ordered Hg0.5Mg0.5Se (space group Pmc21, orthorhombic), +2.4% (001) biaxial strain
functional: PET-OMAD-S+D3(BJ) (machine-learned potential)
minimum optical phonon frequency ω_min at the Γ point (imaginary modes negative): 13.79 cm⁻¹

Ba3AsCl3 (space group Pm-3m, cubic)
functional: N12
minimum optical phonon frequency ω_min at the Γ point (imaginary modes negative): 15.18 cm⁻¹
extraordinary minus ordinary refractive index: 0.000

Al3Ga5N6As2 (space group P3m1, trigonal)
functional: DFT (r2SCAN)
minimum optical phonon frequency ω_min at the Γ point (imaginary modes negative): 40.18 cm⁻¹

SnAu7 (space group Fm-3m, cubic)
functional: hybrid DFT (HSE06)
minimum optical phonon frequency ω_min at the Γ point (imaginary modes negative): 35.02 cm⁻¹

SnZn2Se4 (space group I-4, tetragonal)
functional: DFT (r2SCAN)
minimum optical phonon frequency ω_min at the Γ point (imaginary modes negative): 71.76 cm⁻¹

YTaSbO (space group P4/nmm)
functional: SevenNet-l3i5 (machine-learned potential)
minimum optical phonon frequency ω_min at the Γ point (imaginary modes negative): 57.44 cm⁻¹

RhV (space group Cmmm, orthorhombic), +1.6% uniaxial strain parallel to [001]
functional: DFT (r2SCAN)
minimum optical phonon frequency ω_min at the Γ point (imaginary modes negative): 141.4 cm⁻¹

HgMg2O3 (space group P42/mmc, tetragonal)
functional: PET-MAD-S 1.6 (machine-learned potential)
minimum optical phonon frequency ω_min at the Γ point (imaginary modes negative): -49.81 cm⁻¹

Sn2Pb3CdTe6 (space group Pm, monoclinic), under 3 GPa pressure
functional: DFT (r2SCAN)
minimum optical phonon frequency ω_min at the Γ point (imaginary modes negative): 22.60 cm⁻¹

AgBr3 (space group R-3m, rhombohedral)
functional: PET-OMAD-S (machine-learned potential)
minimum optical phonon frequency ω_min at the Γ point (imaginary modes negative): 44.16 cm⁻¹

SnS2 (space group R-3m), +4.5% uniaxial strain along [1-100], other dimensions held
functional: r2SCAN+D3(BJ)
minimum optical phonon frequency ω_min at the Γ point (imaginary modes negative): 20.77 cm⁻¹

Sn4AgCo (space group P4/mmm, tetragonal)
functional: hybrid DFT (HSE06)
minimum optical phonon frequency ω_min at the Γ point (imaginary modes negative): 44.36 cm⁻¹